* AlGa2ZnLaP4O in R3m, no. 160, temperature: 300: Boltzmann equation in PET-MAD, on a structure that the potential relaxed and DFT didn't mean lattice thermal conductivity at 300 K by the Boltzmann equation in a learned potential 12.53 W/(m K), lattice thermal conductivity in its best direction at 300 K by the Boltzmann equation in a learned potential 15.14 W/(m K), lattice thermal conductivity in its worst direction at 300 K by the Boltzmann equation in a learned potential 7.29 W/(m K), ratio of the best direction's lattice thermal conductivity to the worst's at 300 K by the Boltzmann equation in a learned potential 2.08, mean lattice thermal conductivity with one isotope of each element at 300 K by the Boltzmann equation in a learned potential 12.80 W/(m K), mean width of the phonons, as a share of their frequency, at 300 K by the Boltzmann equation in a learned potential 1.17 %
* Ga2B4As3Sb3 in P3m1, no. 156, (0001) in-plane biaxial strain of +1%: PET-OMat-S (machine-learned potential) volume 20 Å³ per atom
* SrCu4Si in Cmmm: r²SCAN (remark: metallic, and in good metals electrons carry most of the heat) bulk over shear modulus 2.17, longitudinal sound speed 4.89 km/s, transverse sound speed 2.61 km/s, mean sound speed 2.92 km/s, Debye temperature 347 K, minimum lattice thermal conductivity 0.90 W/(m K)
* MnMgGe2O6 in C2/c, no. 15: r2SCAN+U volume 11 Å³ per atom